Calculated properties

C4H12Cl9NW3 (P-3m1, No. 164) by HSE06 -> computed energy gap 1.53 eV
Cu3SbS2Te2 (Cmm2, No. 35), in the Cu3VS2Te2 lattice by r²SCAN+SOC -> computed energy gap 0.00 eV
MgGa2SnAs4 (I-42m, No. 121) by HSE06 -> computed energy gap 1.17 eV
Zr3Pd4Bi2As2 (I-42m) by HISS -> computed energy gap 0.57 eV
SrCaTi2O6 (P4/mmm, No. 123) by LDA -> computed energy gap 1.76 eV
EuSnF7 (P2_1, No. 4) by PBEsol (remark: doubtful: the gap is so narrow that the bands may be crossed or inverted) -> computed energy gap 0.08 eV
Hg0.255Mg0.745S (F-43m, No. 216), random alloy by HSE06 -> computed energy gap 2.82 eV
EuDy2S4 (Pnma) by HSE06 (remark: 4f levels left out) -> computed energy gap 1.64 eV